{"compound": "NiYBC", "space_group": "P4/nmm, no. 129", "method": "r2SCAN", "plasma frequency [eV]": 3.4, "rms Fermi velocity √⟨v_F²⟩ [×10⁶ m/s]": 0.58, "N(E_F) for both spins [per eV per atom]": 0.16, "λ_ep": 0.19, "electron–phonon transport coupling constant λ_tr": 0.22, "phonon energy at which the cumulative transport electron-phonon coupling reaches half its total [meV]": 48}
{"compound": "PdHfAs", "space_group": "P-62m, no. 189", "method": "r2SCAN", "plasma frequency [eV]": 2.7, "rms Fermi velocity √⟨v_F²⟩ [×10⁶ m/s]": 0.31, "ħω_ln [meV]": 9.9, "root-mean-square phonon energy ħω_2 weighted by electron–phonon coupling [meV]": 12, "λ⟨(ħω)²⟩ [meV²]": 120, "phonon energy at 50% of the integrated e-ph coupling strength λ [meV]": 9.1}